Compound & Symmetry & Method & Result \\
\hline
Mg2 O8 Te3 & C2/c & DFT (r2SCAN) & phonon free energy at 50 K 67 meV atom⁻¹; phonon free energy at 100 K 65 meV atom⁻¹; phonon free energy at 200 K 55 meV atom⁻¹; phonon free energy at 298 K 38 meV atom⁻¹; phonon free energy at 600 K -50 meV atom⁻¹; phonon free energy at 1000 K -223 meV atom⁻¹ \\
Al1 N1 Zr2 & R$\bar{3}$m & DFT (r2SCAN) & wavenumber of the lowest-lying optical phonon at the Brillouin zone centre (negative if imaginary) 134.8 cm⁻¹ \\